1. Mo3Ru2Ni in P-6m2: HISS calculated band gap 0.0 eV